formula  symmetry  method  calculated band gap [eV]
SrGeP2  C2/c  HSE06  1.60